Compound	Symmetry	System	Method	Remark	Result
V₅Rh₆Ga	Immm	-	r2SCAN	-	intraband plasma frequency 2.45 eV; Fermi-surface rms average of v_F 2.78 ×10⁵ m/s; electrical resistivity times electron MFP 24.4 ×10⁻¹⁶ Ω m²; lowest Drude plasma frequency 1.49 eV; plasma frequency along the direction where it is highest 2.95 eV; ρ × λ (best axis) 16.1 ×10⁻¹⁶ Ω m²
La₂NiCoO₆	P2₁/c	-	HSE06	-	calculated min. direct gap 1.92 eV
a-Si–O–N (41.8 at.% Si, 7.6 at.% O and 50.7 at.% N)	-	-	r2SCAN+rVV10	a learned potential made the glass	glass-limit thermal conductivity at 300 K from Cahill's formula 1.6 W/mK; high-temperature limit of the Cahill-Pohl minimum thermal conductivity 2.4 W/mK; longitudinal sound velocity 9.75 km/s; transverse elastic wave velocity 5.65 km/s
C₁₀H₈Br₂Cl₂N₂Pd	P1̄	at 2 GPa	rVV10	doubtful	harmonic average of the effective mass of holes over crystal directions 3.199 m_e
In₂TiO₅	Pnma	H interstitial	HSE06	-	donor level (+1/0) above E_v 3.69 eV; donor level (+1/0) below E_c 0.00 eV
MgCuAgAu	P4/nmm	-	r2SCAN	-	spectral reflectance R(λ) at 450 nm 47 %; spectral reflectance R(λ) at 550 nm 82 %; spectral reflectance R(λ) at 633 nm 88 %; spectral reflectance R(λ) at 650 nm 89 %
V5Mo	P-3m1	-	r2SCAN	-	volume-normalised absorption cross-section of a small spherical particle in water over 400–700 nm 10 μm²/μm³; volume-normalised absorption cross-section of a small spherical particle in water over 700–1350 nm 4.3 μm²/μm³
Ag3Ga3S3Te2Se	P31m	-	r2SCAN+D3(BJ)	-	lowest ω_opt(Γ) (< 0 if imaginary) -39.34 cm⁻¹